## RuIr3 (space group Cmmm)
vdW-DF-cx results
cell volume (8 atoms): 111.9 Å³

## Zn2SeS (space group P-4m2)
DFT (PBEsol) results
cell volume: 166.4 Å³
number of formula units Z: 2